Computed values

We ran r²SCAN on La3Co4Sn4 (I-43m) and found that its heat of formation is -0.4 eV atom⁻¹.

When Mg1 O4 Sr1 (C2, No. 5) is calculated with r2SCAN+D3(BJ)-ATM, the heat of formation is -1.9 eV atom⁻¹.

We ran PET-OMAD-S (machine-learned potential) on AuSn5Sb4 (I4/mmm) and found that its heat of formation is 0.0 eV atom⁻¹.

We ran GGA-PBEsol on ordered Cs0.2Rb0.2Li0.6Br (Cm, No. 8) and found that its heat of formation is -1.8 eV atom⁻¹.